Simulation summary

Formula & Space group & System & Method & Remark & Result \\
\hline
InRhFeHf & F-43m, no. 216 & - & MACE-MPA-0 (machine-learned potential) & - & V/N 16.3 Å3/atom \\
ErAgCs$_{2}$Cl$_{6}$ & Fm-3m, no. 225 & - & r2SCAN+rVV10 & - & V/N 29.6 Å3/atom \\
WCaRa$_{2}$O$_{6}$ & Fm-3m, no. 225 & - & r²SCAN & - & theoretical energy band gap 3.24 eV \\
C$_{20}$H$_{10}$Cl$_{2}$N$_{2}$ & C2/c, no. 15 & - & r2SCAN+rVV10 & - & effective mass of electrons 3.30 mₑ \\
ZnBeSi$_{2}$As$_{4}$ & C2, no. 5 & - & HSE & - & theoretical energy band gap 1.70 eV \\
MoSi$_{2}$(110)/Si(001) contact with In dopant atoms on interfacial Si sites & - & impurity sheet density 1.12×10¹⁴ cm⁻² & HSE & an idealized interface; the same calculation in r2SCAN failed its lab check & electron barrier height 0.85 eV; Schottky barrier height to p-type material, φ$_{Bp}$ 0.30 eV \\
ordered Ba$_{0.25}$Ca$_{0.75}$Te & P6$_{3}$/mmc, no. 194 & - & r2SCAN+rVV10 & - & average Bader charge of Ba 1.37 e; average Bader charge of Ca 1.48 e; average Bader charge of Te -1.45 e \\
Ti$_{2}$HfO$_{6}$ & C2/m, no. 12 & electrons as charge carriers & HSE06 with spin–orbit coupling & - & Seebeck coefficient α for a doping density of 1e+18/cm³ at 900 K -750 μV/K; Seebeck coefficient α for a doping density of 1e+19/cm³ at 900 K -552 μV/K; Seebeck coefficient α for a doping density of 1e+20/cm³ at 900 K -356 μV/K; Seebeck coefficient α for a doping density of 1e+21/cm³ at 900 K -174 μV/K \\
ordered Mg$_{0.5}$Cd$_{0.5}$Te & Pm, no. 6 & - & r2SCAN+rVV10 & - & effective mass of electrons 0.16 mₑ \\
cubic TbHg (100) on top of chalcopyrite MgGeAs$_{2}$ (001) & - & - & r2SCAN+rVV10 & - & minimum distance across the interface d$_{min}$ 2.73 Å; interfacial dipole energy -1.01 eV \\
NbRbOBr$_{4}$ & C2, no. 5 & - & r2SCAN+rVV10 & - & 1D u$_{rms}$(Rb) at 298 K 0.177 Å; 1D u$_{rms}$(Nb) at 298 K 0.111 Å; 1D u$_{rms}$(O) at 298 K 0.133 Å; 1D u$_{rms}$(Br) at 298 K 0.144 Å \\
ordered Hf$_{0.75}$Zr$_{0.25}$S$_{2}$ & R-3m, no. 166 & Zr monovacancy (VZr) & r2SCAN+rVV10 with HSE06 band edges & - & zero-phonon line (ZPL) for electron capture at q = -1 0.90 eV; lattice relaxation energy for electron capture by the -1 charge state 0.37 eV; ⟨ħω⟩ (e⁻ capture, initial q = -1) 29 meV; HR factor S, lower limit (e⁻ capture, charge state -1) 12.8; configuration-coordinate crossing-point barrier for electron capture by the -1 charge state 0.19 eV; peak emission energy E$_{em}$ for electron capture at charge -1 (if radiative) 0.53 eV \\
Ge$_{5}$SSe$_{3}$Te & R3m, no. 160 & - & PET-OMat-S (machine-learned potential) & without LO-TO splitting & highest-frequency Γ mode without LO–TO splitting 245 1/cm \\
Zr$_{3}$Al$_{4}$O$_{12}$(110) slab & P4/nbm, no. 125 & - & r²SCAN & - & surface energy σ 1.55 J/m² \\
In$_{2}$CsBr$_{3}$ & Pmc2$_{1}$, no. 26 & - & r2SCAN+rVV10 & - & centroid of the occupied Br 4p PDOS (E$_{VBM}$ = 0) -2.66 eV \\
AsN & C2/m & - & HSE & - & theoretical energy band gap 2.23 eV \\
IrBrCl$_{3}$ & Cc, no. 9 & - & r2SCAN+rVV10 & - & N_5d(E$_{F}$) of Ir in states/(eV·Ir atom) 0.63; N_4p(E$_{F}$) of Br in states/(eV·Br atom) 0.48; N_3p(E$_{F}$) of Cl in states/(eV·Cl atom) 0.14 \\
IrGa$_{3}$La$_{4}$O$_{12}$ & P2$_{1}$/c, no. 14 & - & HSE & - & theoretical energy gap including spin-orbit interaction 3.73 eV \\
Ba2Ca2SbAsO & I4mm & - & r2SCAN+rVV10 shifted to the HSE06 gap & - & refractive index in the long-wavelength limit 2.78; high-frequency dielectric constant ε$_{∞}$ 7.75; index of refraction n for 589 nm light 3.02; birefringence in the long-wavelength limit 0.207; birefringence at a wavelength of 589 nm 0.050; photon energy hν at the 1 per micron onset of direct absorption 1.00 eV \\
NiCoFeF6 & P42nm & - & r2SCAN+U & - & occupation n_2p per F atom 5.7; centroid of the occupied F 2p PDOS (E$_{VBM}$ = 0) -5.48 eV \\
CHN & I4mm, no. 107 & under 4 GPa pressure & HSE06+D3 & without LO-TO splitting & highest-frequency Γ mode without LO–TO splitting 3184 1/cm \\
Ge_Ga or Ge_In at the In$_{0.25}$Ga$_{0.75}$As/GaAs(001) interface & - & impurity sheet density 1.56×10¹⁴ cm⁻² & HSE & - & energy at the Ga site in bulk GaAs relative to the main interface site 0.04 eV; energy to move the dopant from the main interface site to the Ga site in the third atomic layer of GaAs 0.00 eV; energy of the Ga-site substitutional defect in the first atomic layer on the GaAs side, relative to the primary interface site 0.00 eV; energy at the Ga site in bulk In$_{0.25}$Ga$_{0.75}$As relative to the main interface site -0.03 eV \\
CsCl-type TmTl (100) on top of orthorhombic In$_{4}$Se$_{3}$ (100) & - & - & r2SCAN+rVV10 & - & minimum distance across the interface d$_{min}$ 2.73 Å; interfacial dipole energy -1.50 eV \\
PdPtRhSc & Pmmm, no. 47 & - & r²SCAN & - & DOS near E$_{F}$ (about ±0.2 eV) 0.971 states/eV per atom; mean Fermi speed 3.731 10⁵ m/s; Drude plasma energy ħω_p averaged over directions 5.387 eV; direction-averaged resistivity scaling figure of merit (ρ$_{0λ}$) 7.599 10⁻¹⁶ Ω m² \\
ordered In$_{0.5}$Ga$_{0.25}$Al$_{0.25}$As & I$\bar{4}$ & - & HSE & - & theoretical E$_{g}$ (direct) 1.18 eV \\
Ga$_{4}$IrSc$_{5}$ & P4/mmm, no. 123 & - & r²SCAN & - & free-carrier plasma frequency 3.23 eV; root-mean-square Fermi velocity 4.03 ×10⁵ m/s; ρ$_{0}$ × λ 21.2 ×10⁻¹⁶ Ω m²; plasma frequency along the direction where it is lowest 2.47 eV; largest principal value of ω$_{p}$ 3.55 eV; ρλ product along the best axis 18.3 ×10⁻¹⁶ Ω m² \\
BaZnWF7 & P21/c & - & r2SCAN+U & - & absolute value of eQV_zz/h at the zinc nucleus 11.4 MHz; highest pure quadrupole resonance frequency of zinc 3.33 MHz; EFG V$_{zz}$ (W) -4.20 ×10²¹ V/m²; η of the EFG at W 0.77 \\
ScNiLa$_{2}$Se$_{5}$ & Cmc2$_{1}$, no. 36 & - & r²SCAN & - & density of states at the Fermi level 0.10 per eV per atom \\
SnPbSe$_{2}$ & Amm2, no. 38 & - & AFQMC & - & cohesion energy 3.495 eV per atom \\
In$_{4}$ZnMg$_{4}$ & I4/mmm, no. 139 & - & r²SCAN & - & worst-axis ρ$_{0λ}$ 11.0 ×10⁻¹⁶ Ω m² \\
alpha-Al2O3 & R-3c & N on O's site next to Zn on Al's site & PBE0 & the host may rearrange around N_O–Zn_Al(+3) & triple donor level (+3/+2) above E$_{v}$ 1.28 eV \\
PtMoHf$_{2}$ & Fm-3m, no. 225 & - & r²SCAN & - & NN Hf–Mo separation 2.85 Å; NN Hf–Pt separation 2.85 Å \\